When GaAlNP (space group No. 31) is calculated with r2SCAN, the unit cell volume (Z = 2) is 122.0 Å³.